DFT results

compound & symmetry & case & method & calculated band gap [eV] \\
\hline
Pd$_2$PtCu$_2$Au$_2$ & C2/m & - & DFT-r2SCAN & 0.00 \\
Al$_2$Te$_5$ & Cmc2$_1$ & +2% biaxial strain in (001), no Poisson relaxation & rVV10 & 0.94 \\
SrLaGaO$_4$ (strontium lanthanum gallate) & I4mm & (100) face, film 7.7 angstroms in thickness & DFT-HSE06 & 4.07 \\
BaAu$_2$O$_4$ & I4$_1$/a & - & DFT-HSE06 & 3.10 \\
MgLaZnIn & F-43m & - & DFT-r2SCAN & 0.00 \\
B$_{2}$Cu$_{3}$Dy & P6/mmm & - & PBEsol+U & 0.00 \\
CsNaZrS$_3$ & Cmcm & - & DFT-HSE06 & 2.72 \\
C$_6$H$_8$FNO$_2$ & P4$_1$ & - & HSE06+D3 & 7.02 \\
Ag$_3$ZrCl$_2$F$_6$ & C2/m & - & DFT-HSE06 & 0.00 \\
Na$_2$ZnOF$_2$ & Cmc2$_1$ & - & DFT-r2SCAN & 2.95 \\
In$_3$GaO$_6$ & R3 & - & DFT-HSE06 & 3.01 \\
Sc$_2$AlN$_3$ & C2/c & - & evGW0@r²SCAN & 1.67 \\
LuMoO$_4$Cl & P-1 & - & DFT-HSE06 & 4.11 \\
H$_2$CdF$_4$ & C2/m & P = 7.5 GPa & DFT-HSE06 & 7.12 \\
Ag$_2$ZnSiO$_4$ & Pc & - & an optimally tuned hybrid with spin-orbit coupling & 3.81 \\
KNaTiF6 & P312 & - & DFT-HSE06 & 7.32 \\